First-principles data

DFT (r2SCAN) gives NiZr2N2 (I4/mmm, No. 139) an interband part of Im ε(ω) at a photon energy of 0.5 eV of 19, an interband part of Im ε(ω) at a photon energy of 0.75 eV of 14, an interband part of Im ε(ω) at a photon energy of 1 eV of 9.7, an interband part of Im ε(ω) at a photon energy of 1.25 eV of 8.7, an interband part of Im ε(ω) at a photon energy of 1.5 eV of 8.8 and an interband part of Im ε(ω) at a photon energy of 2 eV of 10. DFT (r2SCAN) predicts that Zr5Rh2Al4 (Pbam) has an interband part of Im ε(ω) at a photon energy of 3 eV of 15 and an interband part of Im ε(ω) at a photon energy of 5 eV of 9.3. DFT (r2SCAN) predicts that Zr2CuAg (Pmma) has an interband part of Im ε(ω) at a photon energy of 0.5 eV of 8.0, an interband part of Im ε(ω) at a photon energy of 0.75 eV of 11, an interband part of Im ε(ω) at a photon energy of 1 eV of 19, an interband part of Im ε(ω) at a photon energy of 1.25 eV of 24, an interband part of Im ε(ω) at a photon energy of 1.5 eV of 27 and an interband part of Im ε(ω) at a photon energy of 2 eV of 27. DFT (r2SCAN) gives MgGa6Sn (Amm2, No. 38) an interband part of Im ε(ω) at a photon energy of 3 eV of 7.1 and an interband part of Im ε(ω) at a photon energy of 5 eV of 1.7. DFT (r2SCAN) predicts that Pd2PtCd (Cmmm, No. 65) has an interband part of Im ε(ω) at a photon energy of 0.5 eV of 77, an interband part of Im ε(ω) at a photon energy of 0.75 eV of 49, an interband part of Im ε(ω) at a photon energy of 1 eV of 32, an interband part of Im ε(ω) at a photon energy of 1.25 eV of 25, an interband part of Im ε(ω) at a photon energy of 1.5 eV of 23 and an interband part of Im ε(ω) at a photon energy of 2 eV of 16. DFT (r2SCAN) gives Mg4Pd5Cu (P4/mmm) an interband part of Im ε(ω) at a photon energy of 0.5 eV of 69, an interband part of Im ε(ω) at a photon energy of 0.75 eV of 36, an interband part of Im ε(ω) at a photon energy of 1 eV of 22, an interband part of Im ε(ω) at a photon energy of 1.25 eV of 17, an interband part of Im ε(ω) at a photon energy of 1.5 eV of 15 and an interband part of Im ε(ω) at a photon energy of 2 eV of 10. r2SCAN+rVV10 predicts that MgHf4Te8 (R-3m, No. 166) has an interband part of Im ε(ω) at a photon energy of 3 eV of 4.2 and an interband part of Im ε(ω) at a photon energy of 5 eV of 11. DFT (r2SCAN) predicts that BaRuRhGe2 (I-4m2, No. 119) has an interband part of Im ε(ω) at a photon energy of 3 eV of 13 and an interband part of Im ε(ω) at a photon energy of 5 eV of 5.5. DFT (r2SCAN) predicts that FeNiP6 (C2/m, No. 12) has an interband part of Im ε(ω) at a photon energy of 3 eV of 21 and an interband part of Im ε(ω) at a photon energy of 5 eV of 15. DFT (r2SCAN) gives YCo2NiB (P4/mmm, No. 123) an interband part of Im ε(ω) at a photon energy of 0.5 eV of 55, an interband part of Im ε(ω) at a photon energy of 0.75 eV of 45, an interband part of Im ε(ω) at a photon energy of 1 eV of 31, an interband part of Im ε(ω) at a photon energy of 1.25 eV of 29, an interband part of Im ε(ω) at a photon energy of 1.5 eV of 31 and an interband part of Im ε(ω) at a photon energy of 2 eV of 15. DFT (r2SCAN) gives Na2CuSe2 (Cmc21) an interband part of Im ε(ω) at a photon energy of 0.5 eV of 13, an interband part of Im ε(ω) at a photon energy of 0.75 eV of 12, an interband part of Im ε(ω) at a photon energy of 1 eV of 5.1, an interband part of Im ε(ω) at a photon energy of 1.25 eV of 2.0, an interband part of Im ε(ω) at a photon energy of 1.5 eV of 0.84 and an interband part of Im ε(ω) at a photon energy of 2 eV of 2.6. DFT (r2SCAN) predicts that Hf4AlC2 (Cmcm, No. 63) has an interband part of Im ε(ω) at a photon energy of 3 eV of 13 and an interband part of Im ε(ω) at a photon energy of 5 eV of 8.2. DFT (r2SCAN) gives Mg3ZrIr4 (Im-3m, No. 229) an interband part of Im ε(ω) at a photon energy of 3 eV of 14 and an interband part of Im ε(ω) at a photon energy of 5 eV of 7.8. DFT (r2SCAN) predicts that La2NiCu2 (C2/m, No. 12) has an interband part of Im ε(ω) at a photon energy of 0.5 eV of 88, an interband part of Im ε(ω) at a photon energy of 0.75 eV of 56, an interband part of Im ε(ω) at a photon energy of 1 eV of 38, an interband part of Im ε(ω) at a photon energy of 1.25 eV of 33, an interband part of Im ε(ω) at a photon energy of 1.5 eV of 27 and an interband part of Im ε(ω) at a photon energy of 2 eV of 17. DFT (r2SCAN) predicts that Ag12GaAl3 (P4/mmm, No. 123) has an interband part of Im ε(ω) at a photon energy of 0.5 eV of 29, an interband part of Im ε(ω) at a photon energy of 0.75 eV of 32, an interband part of Im ε(ω) at a photon energy of 1 eV of 12, an interband part of Im ε(ω) at a photon energy of 1.25 eV of 9.3, an interband part of Im ε(ω) at a photon energy of 1.5 eV of 11 and an interband part of Im ε(ω) at a photon energy of 2 eV of 8.6. DFT (r2SCAN) gives Ba3GaAlSi2 (Imm2, No. 44) an interband part of Im ε(ω) at a photon energy of 0.5 eV of 6.3, an interband part of Im ε(ω) at a photon energy of 0.75 eV of 7.5, an interband part of Im ε(ω) at a photon energy of 1 eV of 11, an interband part of Im ε(ω) at a photon energy of 1.25 eV of 12, an interband part of Im ε(ω) at a photon energy of 1.5 eV of 12 and an interband part of Im ε(ω) at a photon energy of 2 eV of 12. DFT (r2SCAN) gives V4Ru5Ir (C2/m, No. 12) an interband part of Im ε(ω) at a photon energy of 3 eV of 37 and an interband part of Im ε(ω) at a photon energy of 5 eV of 10. DFT (r2SCAN) predicts that UPtGe (Imm2) has an interband part of Im ε(ω) at a photon energy of 3 eV of 15 and an interband part of Im ε(ω) at a photon energy of 5 eV of 11. DFT (r2SCAN) gives La2RhPt4Sn3 (P-4m2) an interband part of Im ε(ω) at a photon energy of 3 eV of 11 and an interband part of Im ε(ω) at a photon energy of 5 eV of 8.4. DFT (r2SCAN) gives Ti5Rh3 (P4/mmm) an interband part of Im ε(ω) at a photon energy of 3 eV of 18 and an interband part of Im ε(ω) at a photon energy of 5 eV of 10. DFT (r2SCAN) gives Sc4RhPd2Ag (R-3m, No. 166) an interband part of Im ε(ω) at a photon energy of 0.5 eV of 80, an interband part of Im ε(ω) at a photon energy of 0.75 eV of 33, an interband part of Im ε(ω) at a photon energy of 1 eV of 26, an interband part of Im ε(ω) at a photon energy of 1.25 eV of 13, an interband part of Im ε(ω) at a photon energy of 1.5 eV of 8.2 and an interband part of Im ε(ω) at a photon energy of 2 eV of 7.3. DFT (r2SCAN) gives VCo3 (Pm-3m) an interband part of Im ε(ω) at a photon energy of 0.5 eV of 51, an interband part of Im ε(ω) at a photon energy of 0.75 eV of 57, an interband part of Im ε(ω) at a photon energy of 1 eV of 45, an interband part of Im ε(ω) at a photon energy of 1.25 eV of 52, an interband part of Im ε(ω) at a photon energy of 1.5 eV of 50 and an interband part of Im ε(ω) at a photon energy of 2 eV of 47. DFT (r2SCAN) predicts that Cu2AlTeSe2 (Cmc21) has an interband part of Im ε(ω) at a photon energy of 3 eV of 1.9 and an interband part of Im ε(ω) at a photon energy of 5 eV of 7.6. DFT (r2SCAN) predicts that La2Rh3PtGa4 (P-4m2, No. 115) has an interband part of Im ε(ω) at a photon energy of 0.5 eV of 70, an interband part of Im ε(ω) at a photon energy of 0.75 eV of 64, an interband part of Im ε(ω) at a photon energy of 1 eV of 41, an interband part of Im ε(ω) at a photon energy of 1.25 eV of 26, an interband part of Im ε(ω) at a photon energy of 1.5 eV of 21 and an interband part of Im ε(ω) at a photon energy of 2 eV of 16.